| Crystal | Space group | Method | Result |
|---|---|---|---|
| Cd3BeS4 | #121 | r²SCAN+rVV10 | unit-cell volume (16 atoms) 348.5 Å³ |
| MoOSe | P4/nmm | SevenNet-0 (machine-learned potential) | unit-cell volume 112.0 Å³; number of atoms in the cell 6 |
| Ga5P4As | #160 | MACE-MPA-0 (machine-learned potential) | cell volume (hexagonal axes) 642.3 Å³; number of formula units Z 3 |
| CaLuMn4Si4 | #123 | DFT-r2SCAN | unit-cell volume 167.4 Å³; number of formula units Z 1 |
| Ru3CuAl2 | P3m1 | DFT-r2SCAN | cell volume V 81.10 Å³; number of formula units Z 1 |
| Pb3SnTi2O9 | #123 | MACE-MPA-0+D3(BJ) (machine-learned potential) | unit cell volume 191.8 Å³; number of atoms in the cell 15 |
| V3Te | #223 | PET-OMAD-S (machine-learned potential) | cell volume 114.8 Å³; number of atoms in the cell 8; volume per atom 14.35 Å³ |
| La3Au3Bi2SbH3 | R3 | vdW-DF2 | volume of the conventional unit cell (hexagonal axes, Z = 3) 886.7 Å³ |
| SrMg2F6 | #162 | PET-MAD-S 1.6+D3(BJ) (machine-learned potential) | unit cell volume (9 atoms) 121.3 Å³ |
| RbLi2F3 | Immm | mBEEF | cell volume V 147.8 Å³; number of formula units Z 2 |
| B2 ScCu | #221 | SCAN | cell volume V 33.52 Å³; number of atoms in the cell 2 |
| AlYAg2 | #225 | PET-OMat-S (machine-learned potential) | volume of the conventional unit cell (16 atoms) 319.3 Å³ |
| VSn2PtSe8 | #156 | r²SCAN+rVV10 | unit cell volume 282.9 Å³; number of atoms in the cell 12 |
| La6P2Se3S | #5 | DFT-HSE06 | volume of the conventional unit cell 657.7 Å³; number of formula units Z 2; volume per atom 27.41 Å³ |
| Cu2Si2PBi3 | #5 | DFT-r2SCAN | cell volume (16 atoms) 402.1 Å³ |
| Pd3SbAs | C2/m | DFT-r2SCAN | volume of the unit cell (20 atoms) 361.4 Å³ |
| Cu3PTe4 | #215 | DFT-r2SCAN | cell volume 205.6 Å³; number of formula units Z 1 |
| MnPt4Al3 | #139 | DFT-r2SCAN | cell volume V (Z = 2) 231.4 Å³ |
| Hg2Zn3Se4Te | #160 | PET-MAD-S 1.6 (machine-learned potential) | cell volume V (hexagonal axes) 792.4 Å³; number of atoms in the cell 30; volume per atom 26.41 Å³ |
| Rh4Cu | I4/m | r²SCAN+D3(BJ) | unit cell volume 131.7 Å³; number of atoms in the cell 10 |
| Al2SnTe | I-42d | HSE06+D3 | unit-cell volume 463.5 Å³; number of formula units Z 4 |
| Mn2VTe5 | #2 | r²SCAN+rVV10 | unit cell volume (Z = 4) 825.9 Å³ |
| SnWO5 | I4mm | vdW-DF-cx | cell volume 265.4 Å³; number of atoms in the cell 14 |
| Y2H4S | #166 | DFT-r2SCAN | unit cell volume (hexagonal axes) 249.9 Å³; number of atoms in the cell 21 |
| Tl2ZnSnS4 | #5 | DFT-HSE06 | unit cell volume 442.3 Å³; number of formula units Z 2 |
| Li4Ce3ZrSe8 | R-3m | DFT-r2SCAN | unit cell volume (hexagonal axes) 1162 Å³; number of formula units Z 3 |
| Ir2Ni4In2BC | #139 | r²SCAN+rVV10 | cell volume V 247.9 Å³; number of atoms in the cell 20 |
| Rb2LiYSb2 | #72 | r²SCAN+rVV10 | unit cell volume 879.4 Å³; number of formula units Z 4 |
| cupric oxide | #131 | PET-OMat-S (machine-learned potential) | volume of the unit cell 44.32 Å³; number of formula units Z 2 |
| Tl2HSBr | P21/m | MACE-MPA-0 (machine-learned potential) | unit cell volume (Z = 2) 293.5 Å³ |
| MoWS3 | #6 | DFT-PBEsol | cell volume V 159.5 Å³; number of atoms in the cell 10 |
| Cd4LaLi | Pmma | DFT-r2SCAN | unit cell volume (12 atoms) 277.4 Å³ |